First-principles data

HgPdP2O7 (space group C2/c)
functional: DFT-r2SCAN
electron density of states mass: 3.0 m_e
effective density of conduction states at 300 K: 1.3e+20 per cm³
distance to the next conduction band: 0.43 eV
hole mass: 6.0 m_e
hole density of states mass: 14 m_e
effective density of valence states at 300 K: 1.3e+21 per cm³

Cs2NaAu3(CN)6 (space group P63/mmc)
functional: DFT-r2SCAN
energy above hull: 104 meV/atom
cohesive energy: 4.98 eV/atom
density: 4.44 g/cm³
formation energy with spin-orbit coupling: -0.140 eV/atom

RbCrSe2 (space group R3m), (11-20) surface, 3.8 Å film
functional: SCAN+rVV10
work function: 3.52 eV

Ga3AlSb4 (space group P-43m), Sb on Ga's site, in the growth that favours it most
functional: r2SCAN+rVV10 with HSE06 band edges
remark: further charges may be stable
formation energy with Fermi level in mid gap: 1.60 eV

TiMnGa (space group P63/mmc)
functional: DFT-r2SCAN
remark: metallic, and in good metals electrons carry most of the heat
bulk over shear modulus: 1.53
longitudinal sound speed: 5.58 km/s
transverse sound speed: 3.29 km/s
mean sound speed: 3.65 km/s
Debye temperature: 440 K
minimum lattice thermal conductivity: 1.1 W/(m K)

trigonal Pd₃S₈V₂ (space group No. 164)
functional: HSE06+SOC
undoped conductivity over relaxation time (900 K): 0.00031 ×10¹⁸ per Ω m s

monoclinic lead chromate
functional: DFT-r2SCAN
elastic constant (C46): -7.6 GPa

NaCl (space group R3m)
functional: HSE06+BSE
binding energy of the lowest direct exciton: 1.349 eV
energy of the lowest bright exciton: 4.879 eV
refractive index at 589 nm with excitons: 1.618
measured: NaCl (Fm-3m): exciton binding energy 0.81 eV; NaCl (rock salt, Fm-3m): refractive index 1.54 (at 2000 nm)

monoclinic F₈GeRa₂ (space group No. 12)
functional: DFT-r2SCAN
field gradient Vzz (Ra): -28.4 ×10²¹ V/m²
field gradient's asymmetry (Ra): 0.53
field gradient Vzz (Ge): 1.62 ×10²¹ V/m²
field gradient's asymmetry (Ge): 0.60
quadrupole coupling size (Ge): 7.68 MHz
highest NQR line (Ge): 1.24 MHz

tetragonal Al₂MgNiRh₄ (space group No. 123)
functional: DFT-r2SCAN
quadrupole coupling size (Ni): 5.69 MHz
highest NQR line (Ni): 2.84 MHz
field gradient Vzz (Rh): 0.55 ×10²¹ V/m²
field gradient's asymmetry (Rh): 0.34

trigonal Nb₃TiV₈ (space group No. 156)
functional: DFT-r2SCAN
mean Bader charge (Ti): 1.19 e
mean Bader charge (Nb): 0.30 e
mean Bader charge (V): -0.26 e

cubic ordered Mg₀.₇₅Cd₀.₂₅Se (space group No. 215)
functional: r2SCAN+rVV10
mean phonon frequency (Mg): 250 cm-1
mean phonon frequency (Cd): 101 cm-1
mean phonon frequency (Se): 139 cm-1